DFT results

## Al₂BeC₂ (I-42d)
DFT (r2SCAN) results
unit cell volume: 199.6 Å³
number of atoms in the cell: 20

## beryllium sulphate (I-4)
DFT (r2SCAN) results
unit cell volume: 139.6 Å³
number of formula units Z: 2